Task: estimate the r2SCAN meta-GGA result for barium calcium fluoroborate (space group Cm, no. 8).
Answer: distance to the convex hull 7 meV per atom, energy of cohesion 6.16 eV atom⁻¹ and density 4.13 g/cm3

Q: What does r2SCAN+U+rVV10 give for RbK2VBr6 (space group R3)?
A: The distance to the convex hull is 60 meV per atom and the density is 3.31 g/cm3.

Q: What does r2SCAN+rVV10 give for C8H20N2O9 (space group C2/c, no. 15)?
A: The distance to the convex hull is 104 meV per atom, the energy of cohesion is 4.36 eV atom⁻¹ and the density is 1.41 g/cm3.

Task: estimate the r2SCAN+rVV10 result for C10H14NO5P (space group P21, no. 4).
Answer: distance to the convex hull 168 meV per atom, energy of cohesion 4.77 eV atom⁻¹ and density 1.53 g/cm3

Task: estimate the r2SCAN+U result for CuMgGeO4 (space group Imma, no. 74).
Answer: distance to the convex hull 49 meV per atom and density 5.12 g/cm3

Q: What does r2SCAN meta-GGA give for NpPuO5 (space group C2/c)?
A: The distance to the convex hull is 63 meV per atom, the energy of cohesion is 6.28 eV atom⁻¹, the density is 8.32 g/cm3 and the ΔHf (incl. SOC) is -3.217 eV atom⁻¹.

Q: What does r2SCAN+rVV10 give for Sm(IO3)3·2H2O (space group P-1) (remark: 4f levels left out)?
A: The distance to the convex hull is 0.0 meV per atom, the density is 4.96 g/cm3 and the ΔHf (incl. SOC) is -1.099 eV atom⁻¹.

Q: What does r2SCAN meta-GGA give for Ba5Sr3Pt2 (space group Ibam, no. 72)?
A: The distance to the convex hull is 36 meV per atom, the energy of cohesion is 3.13 eV atom⁻¹, the density is 4.38 g/cm3 and the ΔHf (incl. SOC) is -0.406 eV atom⁻¹.

Q: What does r2SCAN meta-GGA give for Ra2NpCmO6 (space group C2/m, no. 12)?
A: The distance to the convex hull is 0.0 meV per atom, the energy of cohesion is 6.11 eV atom⁻¹, the density is 9.77 g/cm3, the total magnetization is 0.00 μB per formula unit and the ΔHf (incl. SOC) is -3.306 eV atom⁻¹.

Task: estimate the r2SCAN+rVV10 result for CsI2 (space group I4/mmm, no. 139).
Answer: distance to the convex hull 38 meV per atom, energy of cohesion 2.43 eV atom⁻¹, density 4.13 g/cm3 and ΔHf (incl. SOC) -1.189 eV atom⁻¹

Task: estimate the r2SCAN meta-GGA result for Bi(CO3)F (space group P-62m, no. 189).
Answer: distance to the convex hull 13 meV per atom, energy of cohesion 4.90 eV atom⁻¹, density 6.76 g/cm3 and ΔHf (incl. SOC) -1.579 eV atom⁻¹

Q: What does r2SCAN meta-GGA give for CaSc2ZrO6 (space group R3, no. 146)?
A: The distance to the convex hull is 41 meV per atom, the energy of cohesion is 6.97 eV atom⁻¹ and the density is 4.21 g/cm3.

Q: What does r2SCAN meta-GGA give for Ca2TiO4 (space group I4/mmm, no. 139)?
A: The distance to the convex hull is 43 meV per atom, the energy of cohesion is 6.23 eV atom⁻¹ and the density is 3.68 g/cm3.

Task: estimate the r2SCAN+U result for U2PuO6 (space group Immm, no. 71).
Answer: distance to the convex hull 6 meV per atom and density 11.14 g/cm3

Task: estimate the r2SCAN meta-GGA result for Sr2NpTiO6 (space group C2/m, no. 12).
Answer: distance to the convex hull 53 meV per atom, energy of cohesion 6.36 eV atom⁻¹, density 6.65 g/cm3 and ΔHf (incl. SOC) -3.387 eV atom⁻¹

Q: What does r2SCAN+rVV10 give for C24H16Mo3N4O9 (space group C2, no. 5)?
A: The distance to the convex hull is 193 meV per atom, the energy of cohesion is 5.52 eV atom⁻¹ and the density is 2.06 g/cm3.

Task: estimate the r2SCAN+rVV10 result for ZrIBr (space group P21/m, no. 11).
Answer: distance to the convex hull 31 meV per atom, energy of cohesion 4.22 eV atom⁻¹, density 5.71 g/cm3 and ΔHf (incl. SOC) -1.240 eV atom⁻¹

Q: What does r2SCAN+rVV10 give for LaGaPo2 (space group R-3m, no. 166)?
A: The distance to the convex hull is 136 meV per atom, the energy of cohesion is 3.94 eV atom⁻¹, the density is 7.27 g/cm3 and the ΔHf (incl. SOC) is -0.809 eV atom⁻¹.

Task: estimate the r2SCAN meta-GGA result for Ba4CuIr2O9 (space group P1, no. 1).
Answer: distance to the convex hull 0.0 meV per atom, energy of cohesion 5.24 eV atom⁻¹, density 7.72 g/cm3 and ΔHf (incl. SOC) -2.016 eV atom⁻¹

Q: What does r2SCAN+U give for Ba2Cu2F7 (space group P-1)?
A: The distance to the convex hull is 147 meV per atom and the density is 4.74 g/cm3.

Q: What does r2SCAN+U give for Ca3FeScSi3O12 (space group Ia-3, no. 206)?
A: The distance to the convex hull is 2 meV per atom and the density is 3.68 g/cm3.

Task: estimate the r2SCAN+rVV10 result for CsLiCd2Cl6 (space group C2/c).
Answer: distance to the convex hull 116 meV per atom, energy of cohesion 2.96 eV atom⁻¹ and density 2.95 g/cm3

Task: estimate the r2SCAN+rVV10 result for C4H8AgNO3S2 (space group P21/c, no. 14).
Answer: distance to the convex hull 391 meV per atom, energy of cohesion 4.00 eV atom⁻¹ and density 2.33 g/cm3

Q: What does r2SCAN+rVV10 give for CsHfCl5 (space group Immm, no. 71)?
A: The distance to the convex hull is 77 meV per atom, the energy of cohesion is 4.25 eV atom⁻¹, the density is 3.84 g/cm3 and the ΔHf (incl. SOC) is -2.250 eV atom⁻¹.